Calculated properties

| Compound | Space group | Theory | Phonon energy below which half of the resistivity at 77 K lies [meV] |
|---|---|---|---|
| Ni3P | Cmcm, No. 63 | r²SCAN | 16 |
| Ni4ScAs2 | P4_2/mnm, No. 136 | r²SCAN | 15 |